We ran r2SCAN+U on KV(SO4)2 (#12) (at 300 K) and found that its third- to second-order force ratio F_3/F_2 in percent at classical thermal displacements is 14.

When PbFCl-type HoSF (at 600 K) is calculated with r2SCAN meta-GGA, the third- to second-order force ratio F_3/F_2 in percent at classical thermal displacements is 19, the percentage contribution of four-phonon processes to the scattering of heat-carrying phonons is 11 and the percentage of lattice thermal conductivity from wave-like tunnelling is 11.

We ran r2SCAN meta-GGA on CaSnS3 (#148) (at 300 K) and found that its third- to second-order force ratio F_3/F_2 in percent at classical thermal displacements is 18, its percentage contribution of four-phonon processes to the scattering of heat-carrying phonons is 4 and its percentage of lattice thermal conductivity from wave-like tunnelling is 6.

When BaSrZn2O2Se2 (#156) (at 300 K) is calculated with r2SCAN meta-GGA, the third- to second-order force ratio F_3/F_2 in percent at classical thermal displacements is 22, the percentage contribution of four-phonon processes to the scattering of heat-carrying phonons is 9 and the percentage of lattice thermal conductivity from wave-like tunnelling is 2.